First-principles data

When AsCa2KRbSb (P4mm, #99) is calculated with DFT-PBEsol, the min. optical phonon freq. at Γ (imag. as negative) is 44.23 cm⁻¹, the ε_∞ (isotropic average) is 6.143 and the long-wavelength refractive index n_∞ averaged over polarisation directions is 2.478.
When Sr3Ca3Pt3Ag2Au (C2) (+2.4% biaxial strain in the (100) plane) is calculated with DFT (r2SCAN), the min. optical phonon freq. at Γ (imag. as negative) is 48.09 cm⁻¹.
We ran MACE-MPA-0 (machine-learned potential) on AlMnTe (F-43m, #216) (remark: not the ground state) and found that its min. optical phonon freq. at Γ (imag. as negative) is 42.30 cm⁻¹.
When Se3Ti (P21/m, #11) is calculated with rVV10, the min. optical phonon freq. at Γ (imag. as negative) is 39.70 cm⁻¹.
We ran DFT (LDA) on AlCo2Ni (P4/mmm, #123) and found that its min. optical phonon freq. at Γ (imag. as negative) is 190.8 cm⁻¹.
When B27-BTi is calculated with PET-OMat-S (machine-learned potential), the min. optical phonon freq. at Γ (imag. as negative) is 249.9 cm⁻¹.
We ran DFT (r2SCAN) on KAg2YCl6 (R-3) and found that its min. optical phonon freq. at Γ (imag. as negative) is 34.13 cm⁻¹, its ε_∞ (isotropic average) is 2.751, its long-wavelength refractive index n_∞ averaged over polarisation directions is 1.659 and its Δn (n_e − n_o) is -0.168.
We ran hybrid DFT (HSE06) on Ru3Ti (P63/mmc, #194) and found that its min. optical phonon freq. at Γ (imag. as negative) is 12.00 cm⁻¹.
When S2Sb (C2/m, #12) (-1% biaxial strain in the (001) plane) is calculated with PET-MAD-S 1.6+D3(BJ) (machine-learned potential), the min. optical phonon freq. at Γ (imag. as negative) is 55.22 cm⁻¹.
When T′-CuLa2O4 (I4/mmm, #139) (-0.75% biaxial strain in the (100) plane) is calculated with HISS, the min. optical phonon freq. at Γ (imag. as negative) is 131.7 cm⁻¹.
We ran DFT-PBEsol on AgBa2N (R3m, #160) and found that its min. optical phonon freq. at Γ (imag. as negative) is 54.49 cm⁻¹.
We ran SevenNet-0 (machine-learned potential) on Li2O3U (C2/m, #12) and found that its min. optical phonon freq. at Γ (imag. as negative) is 53.98 cm⁻¹.
We ran r2SCAN+rVV10 on Mo3S4Se2 (P3m1, #156) and found that its min. optical phonon freq. at Γ (imag. as negative) is 22.84 cm⁻¹.
We ran r2SCAN+D3(BJ) on O2S (P1, #1) (at 1 GPa) and found that its min. optical phonon freq. at Γ (imag. as negative) is 73.26 cm⁻¹.
When Ag4FH3 (I4/mmm, #139) is calculated with SevenNet-0 (machine-learned potential) (remark: doubtful: it relaxed to a cell whose proportions differ from the given one's by over 8%), the min. optical phonon freq. at Γ (imag. as negative) is -717.4 cm⁻¹.
When CdIn4Bi4S (R3m) is calculated with DFT-PBEsol, the min. optical phonon freq. at Γ (imag. as negative) is 17.42 cm⁻¹.
When Ag2AlTi (P4/mmm, #123) is calculated with EAM (force field) (remark: doubtful: it relaxed to a cell whose proportions differ from the given one's by over 8%), the min. optical phonon freq. at Γ (imag. as negative) is 71.53 cm⁻¹.
When RhSnZr6 (Pm-3, #200) is calculated with PET-OMat-S (machine-learned potential), the min. optical phonon freq. at Γ (imag. as negative) is 69.85 cm⁻¹.
We ran DFT-PBEsol on Hf3NTi (Pm-3m, #221) and found that its min. optical phonon freq. at Γ (imag. as negative) is 120.4 cm⁻¹.
We ran DFT-PBEsol on GaNiPdTi (F-43m, #216) (on the lattice of TiPdNiAl) and found that its min. optical phonon freq. at Γ (imag. as negative) is 75.32 cm⁻¹.
When Ir3Mg (Imm2, #44) (at 12 GPa) is calculated with DFT-PBEsol, the min. optical phonon freq. at Γ (imag. as negative) is 125.9 cm⁻¹.
When CaPRh (P63/mmc, #194) is calculated with DFT-PBEsol, the min. optical phonon freq. at Γ (imag. as negative) is 74.75 cm⁻¹.
We ran DFT-PBEsol on CaYAgZn (F-43m) and found that its min. optical phonon freq. at Γ (imag. as negative) is 76.08 cm⁻¹, its electron-phonon coupling strength λ is 0.343 and its 300 K electron mean free path is 6.699 nm.
We ran DFT-PBEsol on AlBGa3P5 (R3m, #160) (-2.25% uniaxial strain along [11-20], other dimensions held) and found that its min. optical phonon freq. at Γ (imag. as negative) is 58.49 cm⁻¹.
We ran DFT-PBEsol on BeLiVO4 (I-4) and found that its min. optical phonon freq. at Γ (imag. as negative) is 216.9 cm⁻¹, its ε_∞ (isotropic average) is 3.562, its long-wavelength refractive index n_∞ averaged over polarisation directions is 1.887 and its Δn (n_e − n_o) is -0.018.
We ran DFT-PBEsol on As2BaO8Ti (P-3, #147) and found that its min. optical phonon freq. at Γ (imag. as negative) is 64.73 cm⁻¹, its ε_∞ (isotropic average) is 4.047, its long-wavelength refractive index n_∞ averaged over polarisation directions is 2.012 and its Δn (n_e − n_o) is -0.076.
When Nb2Ni (I4/mcm, #140) (+0.8% biaxial strain in the (100) plane) is calculated with DFT (r2SCAN), the min. optical phonon freq. at Γ (imag. as negative) is 86.97 cm⁻¹.
When AlCoTi3W (Amm2, #38) is calculated with PET-OMat-S (machine-learned potential), the min. optical phonon freq. at Γ (imag. as negative) is 99.04 cm⁻¹.
We ran DFT (r2SCAN) on S3SeSn8Te4 (R-3m, #166) and found that its min. optical phonon freq. at Γ (imag. as negative) is -75.38 cm⁻¹.
We ran DFT (r2SCAN) on CsGa2LiS4 (I-4, #82) and found that its min. optical phonon freq. at Γ (imag. as negative) is -53.64 cm⁻¹, its ε_∞ (isotropic average) is 4.526, its long-wavelength refractive index n_∞ averaged over polarisation directions is 2.127 and its Δn (n_e − n_o) is -0.051.
We ran DFT-PBEsol on CdO4Se (Pmn21, #31) (on the lattice of CdSO4) and found that its min. optical phonon freq. at Γ (imag. as negative) is 62.52 cm⁻¹, its ε_∞ (isotropic average) is 3.866 and its long-wavelength refractive index n_∞ averaged over polarisation directions is 1.966.
We ran PET-OMAD-S (machine-learned potential) on Hf2OTi2 (P4/mmm, #123) (-1% uniaxial strain along [110]) and found that its min. optical phonon freq. at Γ (imag. as negative) is 122.8 cm⁻¹.